AlNi$_{4}$Sc$_{2}$Ge$_{3}$ (space group P$\bar{4}$m2) by r²SCAN -> field gradient Vzz (Sc) 2.01 ×10²¹ V/m², field gradient's asymmetry (Sc) 0.68, quadrupole coupling size (Sc) 10.7 MHz, highest NQR line (Sc) 2.17 MHz, field gradient Vzz (Al) -1.60 ×10²¹ V/m², field gradient's asymmetry (Al) 0.00
TaRhGe (space group P-6m2) by r²SCAN -> field gradient Vzz (Ta) -22.5 ×10²¹ V/m², field gradient's asymmetry (Ta) 0.00, quadrupole coupling size (Ta) 1723 MHz, highest NQR line (Ta) 369 MHz, field gradient Vzz (Rh) 2.60 ×10²¹ V/m², field gradient's asymmetry (Rh) 0.00
Pd$_{3}$CuSe$_{6}$ (space group R3) by r²SCAN -> field gradient Vzz (Cu) -0.53 ×10²¹ V/m², field gradient's asymmetry (Cu) 0.00, quadrupole coupling size (Cu) 2.80 MHz, highest NQR line (Cu) 1.40 MHz
InBaLiF$_{6}$ (space group P$\bar{3}$1c) by r²SCAN -> field gradient Vzz (Li) -0.051 ×10²¹ V/m², field gradient's asymmetry (Li) 0.00, quadrupole coupling size (Li) 0.049 MHz, highest NQR line (Li) 0.024 MHz, field gradient Vzz (Ba) -6.84 ×10²¹ V/m², field gradient's asymmetry (Ba) 0.00